{"formula": "WMoS4", "sg": "P-3m1", "xc": "r2SCAN+D3(BJ)+SOC", "unit cell volume [Å³]": 215.1, "number of atoms in the cell": 12}
{"formula": "Ga", "sg": "Im-3m", "xc": "PET-OMat-S (machine-learned potential)", "unit cell volume [Å³]": 38.66, "number of atoms in the cell": 2}
{"formula": "ZnFeVO4", "sg": "Imma", "xc": "r2SCAN+U", "unit cell volume [Å³]": 299.0, "number of atoms in the cell": 28}
{"formula": "PrAuGe", "sg": "P6_3mc", "xc": "DFT (r2SCAN)", "unit cell volume (Z = 2) [Å³]": 139.3}
{"formula": "Au3Ag8", "sg": "C2/m", "xc": "SevenNet-l3i5 (machine-learned potential)", "unit cell volume (Z = 2) [Å³]": 398.2, "volume per atom [Å³]": 18.10}
{"formula": "LaRuSi", "sg": "P4/nmm", "xc": "vdW-DF3-opt2", "unit cell volume (Z = 2) [Å³]": 126.8}
{"formula": "Pt5GaP", "sg": "P4/mmm", "xc": "PET-OMat-S (machine-learned potential)", "unit cell volume [Å³]": 108.0, "number of formula units Z": 1}
{"formula": "Rb4ZnCdPbSn", "sg": "Cm", "xc": "DFT (r2SCAN)", "unit cell volume [Å³]": 660.0, "number of formula units Z": 2, "volume per atom [Å³]": 41.25}
{"formula": "RbCd2BO3F2", "sg": "R32", "xc": "SevenNet-l3i5 (machine-learned potential)", "unit cell volume (hexagonal axes, Z = 3) [Å³]": 582.2}
{"formula": "CdAlAsSe", "sg": "R3m", "xc": "r2SCAN+rVV10", "unit cell volume (hexagonal axes) [Å³]": 313.6, "number of atoms in the cell": 12, "volume per atom [Å³]": 26.13}
{"formula": "Ca2CdSi", "sg": "Fm-3m", "xc": "DFT (PBEsol)", "unit cell volume (16 atoms) [Å³]": 385.6, "volume per atom [Å³]": 24.10}
{"formula": "Sr2Si3O8", "sg": "P21/c", "xc": "DFT (r2SCAN)", "unit cell volume (52 atoms) [Å³]": 792.5}
{"formula": "CuCrAsCl", "sg": "R3m", "xc": "PET-OMat-S (machine-learned potential)", "unit cell volume (hexagonal axes, 12 atoms) [Å³]": 230.0}
{"formula": "Au", "sg": "Fm-3m", "xc": "DFT (r2SCAN)", "unit cell volume (4 atoms) [Å³]": 70.27}
{"formula": "TaMo", "sg": "Pm-3m", "xc": "DFT (PBEsol)", "unit cell volume [Å³]": 32.57, "number of atoms in the cell": 2, "volume per atom [Å³]": 16.29}
{"formula": "TaPt8", "sg": "I4/mmm", "xc": "TM", "unit cell volume (Z = 2) [Å³]": 273.6}
{"formula": "BiRuO3", "sg": "R3c", "xc": "DFT (PBE)", "unit cell volume (hexagonal axes, 30 atoms) [Å³]": 370.5}
{"formula": "palladium diselenide (PdSe2)", "sg": "Cmce", "xc": "r2SCAN+rVV10", "unit cell volume [Å³]": 253.6, "number of formula units Z": 4, "volume per atom [Å³]": 21.13}
{"formula": "Pt2Au3Ag2", "sg": "C2/m", "xc": "MACE-MPA-0 (machine-learned potential)", "unit cell volume [Å³]": 240.8, "number of atoms in the cell": 14}
{"formula": "Tl2NiPdF6", "sg": "Fm-3m", "xc": "DFT (PBE)", "unit cell volume (40 atoms) [Å³]": 613.2}
{"formula": "Pt3Cd3Sn2", "sg": "Pm", "xc": "PET-OMat-S (machine-learned potential)", "unit cell volume [Å³]": 161.9, "number of atoms in the cell": 8, "volume per atom [Å³]": 20.23}
{"formula": "ZnHgS2", "sg": "I-42d", "xc": "PET-MAD-S 1.6 (machine-learned potential)", "unit cell volume [Å³]": 361.2, "number of formula units Z": 4}
{"formula": "CdHg5S2Se2Te2", "sg": "C2", "xc": "Stillinger-Weber (force field)", "unit cell volume (24 atoms) [Å³]": 688.9}
{"formula": "Nb3TaRu4", "sg": "P4/mmm", "xc": "MACE-MPA-0 (machine-learned potential)", "unit cell volume [Å³]": 129.2, "number of atoms in the cell": 8, "volume per atom [Å³]": 16.16}